AsBaO6Pt in P312; r²SCAN; DOS(E_F): 0.14 per eV per atom
Ce3In2Pt3Sn in Amm2; r²SCAN; DOS(E_F): 1.26 per eV per atom
Ge2HfTiV2 in I4mm; r²SCAN; DOS(E_F): 0.38 per eV per atom
Ti3Pt4Zn2 in C2/m; r²SCAN; DOS(E_F): 0.72 per eV per atom